monoclinic ordered HfSe1.5S1.5 (space group Pm, no. 6) / r2SCAN+rVV10 and r2SCAN / maximum longitudinal piezoelectric modulus e 0.23 C/m2 / highest longitudinal piezoelectric charge constant d 2.6 pC/N / largest shear piezoelectric strain coefficient 3.4 pC/N / magnitude of the hydrostatic piezoelectric coefficient dh 1.8 pC/N / largest longitudinal piezoelectric voltage constant 28.0 mV m/N / maximum k_t² 0.6 %
YRuGeSi (space group P21/m) / DFT-r2SCAN / G 57.0 GPa / E 149 GPa / ν 0.31 / density 6.61 g/cc / incompressibility K 128 GPa / elastic anisotropy (universal index) 1.1
tetragonal Sc12MgIn3 (space group P4/mmm, no. 123) / DFT-r2SCAN / average Bader charge of Sc 0.72 e / average Bader charge of In -2.45 e
delafossite YCuO2 (space group R-3m, no. 166), Zr at the Y position (ZrY), optimal growth conditions for forming the defect / r2SCAN with HSE06 band edges / formation energy at the VBM for charge state +1 -0.37 eV / formation energy at the VBM for charge state 0 2.66 eV / formation energy at the VBM for charge state -1 5.35 eV